Simulation summary

[r2SCAN with spin–orbit coupling] CuInHfTe3 (P2_1/m): spin-orbit-induced spin splitting in the valence band = 0.00 meV, VB spin-splitting coefficient α = 0.00 eV Å, conduction-band spin splitting Δ_c = 0.00 meV, spin-splitting parameter α of the conduction band = 0.00 eV Å
[r2SCAN with spin–orbit coupling] C12H14CaN8 (P21/c): spin-orbit-induced spin splitting in the valence band = 0.00 meV, VB spin-splitting coefficient α = 0.00 eV Å, conduction-band spin splitting Δ_c = 0.00 meV, spin-splitting parameter α of the conduction band = 0.00 eV Å
[r2SCAN with spin–orbit coupling] Na2Li(NH2)3 (P4_2/m): spin-orbit-induced spin splitting in the valence band = 0.00 meV, VB spin-splitting coefficient α = 0.00 eV Å, conduction-band spin splitting Δ_c = 0.00 meV, spin-splitting parameter α of the conduction band = 0.00 eV Å
[r2SCAN with spin–orbit coupling] PtPS (Pbcn): spin-orbit-induced spin splitting in the valence band = 0.00 meV, VB spin-splitting coefficient α = 0.00 eV Å, conduction-band spin splitting Δ_c = 0.00 meV, spin-splitting parameter α of the conduction band = 0.00 eV Å
[r2SCAN with spin–orbit coupling] SrY2Te4 (Pnma): spin-orbit-induced spin splitting in the valence band = 0.00 meV, VB spin-splitting coefficient α = 0.00 eV Å, conduction-band spin splitting Δ_c = 0.00 meV, spin-splitting parameter α of the conduction band = 0.00 eV Å
[r2SCAN with spin–orbit coupling] K5HF4 (C2/m): spin-orbit-induced spin splitting in the valence band = 0.00 meV, VB spin-splitting coefficient α = 0.00 eV Å, conduction-band spin splitting Δ_c = 0.00 meV, spin-splitting parameter α of the conduction band = 0.00 eV Å
[r2SCAN with spin–orbit coupling] K3TiO3(NH2) (P-1): spin-orbit-induced spin splitting in the valence band = 0.00 meV, VB spin-splitting coefficient α = 0.00 eV Å, conduction-band spin splitting Δ_c = 0.00 meV, spin-splitting parameter α of the conduction band = 0.00 eV Å
[r2SCAN with spin–orbit coupling] LiIn2S3I (Cm): spin-orbit-induced spin splitting in the valence band = 0.00 meV, VB spin-splitting coefficient α = 0.17 eV Å, conduction-band spin splitting Δ_c = 0.00 meV, spin-splitting parameter α of the conduction band = 0.20 eV Å